## cubic RbAgCl2 [Pa-3]
r²SCAN results
volume of the unit cell (Z = 4): 513.0 Å³

## rhombohedral Sr2AgSb [R-3m]
GGA-PBEsol results
volume of the unit cell (hexagonal axes, 12 atoms): 359.2 Å³

## monoclinic Sc2TiSiO7 [Cm]
rigid-ion Morse (force field) results
unit cell volume (Z = 2): 274.6 Å³
volume per atom: 12.48 Å³

## orthorhombic MgCdGeSe4 [Pnma]
r²SCAN results
unit cell volume: 700.8 Å³
number of formula units Z: 4